| Formula | Symmetry | Method | Result |
|---|---|---|---|
| Y2C | P63/mmc | r2SCAN | wavelength (dip in reflectance) 400 nm; reflectance (dip in reflectance) 32 % |
| HfZrRuNi | P4mm | PBEsol | volume 16.2 Å³/atom |